DFT results

- trigonal Ti2NbC2N (P3m1, no. 156): r2SCAN electrical resistivity at 300 K 35 μΩ·cm
- MgSiO3 perovskite, Si on the Mg site (Si_Mg): r²SCAN with HSE06 band edges (remark: further charges may be stable) spectral width of the emission at T = 300 K (h⁺ capture, initial q = +1) 0.91 eV
- tetragonal SnZnAg2S4 (I-42m, no. 121): PET-OMAD-S (machine-learned potential) cell volume per atom 22 Å³ per atom
- chalcopyrite MgGeP2: AMSET without the carriers' screening of phonons (r²SCAN's bands fitted to HSE06's, with spin-orbit coupling) AMSET-calculated electron mobility μ_e at 900 K 55 cm2/V·s, n-type PF_max at 900 K calculated with AMSET 36.0 μW/(cm K²), AMSET-predicted Seebeck coefficient α at 900 K for 10¹⁹ cm⁻³ electron doping -397 uV/K, zT_max (n-type, 900 K, assumed κ_lat) 1.27, second-best-axis μ_n at 900 K computed with AMSET 53 cm2/V·s, inverse electron lifetime due to polar phonons in the impurity-free crystal at 900 K 68.8 per ps